Computed values

Crystal & Symmetry & Functional & Result \\
\hline
monoclinic Ag2 Au3 La2 Pd4 Pt1 & No. 6 & HSE06 & unit-cell volume (Z = 1) 231.1 Å³; volume per atom 19.26 Å³ \\
Mg5Y & P6/mmm & PBEsol & unit-cell volume 147.6 Å³; number of formula units Z 1 \\